First-principles data

| Compound | Space group | System | measured | Functional | Remark | Result |
|---|---|---|---|---|---|---|
| GaSe2 | P1, #1 | As_{Se}, Wyckoff position 1a (0.5, 0.89, 0.24) | - | r2SCAN+rVV10 with HSE06 band edges | - | unpaired-electron count n_unp at a net charge of 0 1; unpaired-electron count n_unp at a net charge of -1 0.00 |
| AuNiSb2 | P-3m1, #164 | - | - | DFT (PBEsol) | - | C13 78.05 GPa; C33 177.3 GPa; C44 27.80 GPa; isotropically averaged Drude plasma energy 6.131 eV; ħω_p,ab 6.559 eV; ωp ∥ c 5.169 eV |
| Ba3Pt8Au | R3m | - | - | DFT (r2SCAN) | - | unscreened Drude plasma frequency ħω_p 3.79 eV; unscreened plasma energy (minimum over polarisation directions) 3.69 eV; lowest plasmon frequency 11.64 eV; fraction of incident sunlight absorbed by an opaque specimen 46 %; T_vis of a 10 nm film 22 %; width of the energy range where the principal components of Re ε differ in sign 0.00 eV |
| Zr6RhNi | Pm-3, #200 | - | - | PBEsol+DMFT | - | calculated VBM–CBM gap 0.0 eV |
| Ba2CaMnO6 | Fm-3m | - | - | LAK | - | calculated VBM–CBM gap 0.0 eV |
| BaSrSiS4 | P21/m, #11 | - | - | r2SCAN+rVV10 | - | frequency of the highest phonon mode 575 cm^-1; frequency of the highest longitudinal optical (LO) mode at the Γ point 575 cm^-1; first moment of the normalized phonon density of states 215 cm^-1; Debye temperature ΘD based on the mean phonon frequency ⟨ω⟩ 413 K; maximum phonon gap 107 cm^-1; zero-point energy 40.1 meV/atom |
| CrPt3 | P63/mmc, #194 | AFM ↑↓↑↓ | CrPt3 (Pm-3m): ordered moment 2.22 μB (for Cr, 300 K, ordered alloy) | OFR2 | - | maximum local spin moment 2.891 μB |
| InAsS4 | I-4, #82 | electron carriers | - | r2SCAN + spin-orbit coupling | - | maximum S²σ/τ at 300 K 3.7 ×10¹⁰ W/(m K² s); maximum S²σ/τ at 600 K 9.6 ×10¹⁰ W/(m K² s); maximum S²σ/τ at 900 K 17 ×10¹⁰ W/(m K² s) |
| Sr6CuRu2O12 | C2/m, #12 | - | - | DFT (r2SCAN) | - | TN 113 K; magnetic ordering temperature in the mean-field approximation 348 K; paramagnetic Curie temperature θp -291 K; energy width of the spin-wave spectrum 105 meV; maximum magnon velocity v_max 23 km/s; velocity of the slowest spin waves 5.9 km/s |
| Ca2IrAu | P4/mmm, #123 | - | - | DFT (r2SCAN) | - | N(EF) including spin-orbit coupling 0.29 per eV per atom |
| Pt2GeO6 | C2/m, #12 | electron carriers | - | r2SCAN + spin-orbit coupling | - | maximum S²σ/τ at 300 K 6.9 ×10¹⁰ W/(m K² s); maximum S²σ/τ at 600 K 23 ×10¹⁰ W/(m K² s); maximum S²σ/τ at 900 K 41 ×10¹⁰ W/(m K² s) |
| AgTe2O5 | C2/c, #15 | biaxially strained by -0.8% in the (001) plane | - | rev-vdW-DF2 | - | N(E) within ~0.4 eV of EF 0.247 states/eV per atom; strain energy 0.776 meV/atom; mean in-plane stress σ∥ (positive = tensile) -0.917 GPa |
| Y2AlB2 | Cmmm, #65 | - | - | DFT (r2SCAN) | - | EFG Vzz (B) 0.90 ×10²¹ V/m²; η of the EFG at B 0.46; B NQCC (absolute value) 0.887 MHz; position of the highest-frequency peak in the boron NQR spectrum 0.459 MHz |
| YCuOSe | P4/nmm, #129 | external pressure of 5 GPa | - | DFT (r2SCAN) | - | mean atomic volume 16 Å³/atom |
| TlBaSrYCu2O7 | Pm, #6 | - | - | DFT (r2SCAN) | - | electron band mass 1.10 m0 |
| FeGa3 (iron trigallide) | P42/mnm, #136 | - | - | DFT (r2SCAN) | - | Fröhlich effective mass for holes 2.4 m0; Fröhlich-model mass m* of conduction electrons 1.0 m0 |
| ordered Mg0.5Hg0.5Se | Cm, #8 | electron carriers | - | HSE06 + spin-orbit coupling | - | 600 K Seebeck coefficient when doped to 1e+18 carriers per cubic centimeter -336 μV/K; 600 K Seebeck coefficient when doped to 1e+19 carriers per cubic centimeter -156 μV/K; 600 K Seebeck coefficient when doped to 1e+20 carriers per cubic centimeter -49 μV/K |
| SnGe3O8 | Immm | (001) surface, ending in 2 O over SnGe3O4 | - | DFT (r2SCAN) | - | surface energy γ 1.2 J m-2 |
| Ca4BiNTe | Cmcm | (101) surface, ending in Ca4BiNTe over Ca4BiNTe | - | r2SCAN+rVV10 | - | surface energy γ 0.9 J m-2 |
| ordered HgAs1.25P0.75 | P1, #1 | - | - | HISS | - | mixing energy relative to HgP2 and HgAs2 in the Pna21 structure 24.36 meV/atom |
| K6EuBr8 | Fm-3m | - | - | r2SCAN+rVV10 | - | magnetic moment 0.5 Bohr magnetons per atom |
| CsKSiO3 | P-1, #2 | - | - | DFT (r2SCAN) | - | calculated VBM–CBM gap 4.7 eV |
| Sr2HoPaBi4 | P2/m, #10 | - | - | hybrid DFT (HSE06) | 4f levels left out | calculated VBM–CBM gap 0.4 eV |
| PbFe2(AsO4)2(OH)2 | C2/m, #12 | at a temperature of 300 K | - | r2SCAN+U | - | wavenumber below which modes carry 50% of the heat in a polycrystal with 100 nm grains 84 cm^-1 |